PtCo₅ [#38] / r2SCAN meta-GGA / 3d-projected local density of states at the Fermi level per eV per cobalt atom 0.77 / 5d-projected local density of states at the Fermi level per eV per platinum atom 0.31